Simulation summary

Formula, Space group, Functional, Result
Tl5Cu14Se10, C2/m, r2SCAN, E_F-referenced center of mass of the occupied Se 4p partial DOS -3.69 eV
Pu7PBr12, R-3, r²SCAN+U, E_F-referenced center of mass of the occupied Br 4p partial DOS -4.91 eV
SnBa2SbS5, "Cmc21, orthorhombic", r²SCAN+rVV10, E_F-referenced center of mass of the occupied Sb 5s partial DOS -9.14 eV; Sb 5p orbital occupancy per atom 2.4; S 3p orbital occupancy per atom 4.9; E_F-referenced center of mass of the occupied S 3p partial DOS -3.52 eV
AmRbSe4, "P4/nbm, tetragonal", r²SCAN+rVV10, E_F-referenced center of mass of the occupied Se 4p partial DOS -2.72 eV